Simulation summary

- S3SeSn2 (space group P-1): r2SCAN+rVV10 monolayer ionization energy 6.81 eV, electron affinity E_EA of the free-standing monolayer 5.23 eV, monolayer thickness between outermost atomic centers 3.24 Å, lattice strain on going from bulk to free-standing monolayer -0.2 %, interlayer d-spacing of the bulk 6.13 Å, shortest distance between atoms in adjacent layers 3.65 Å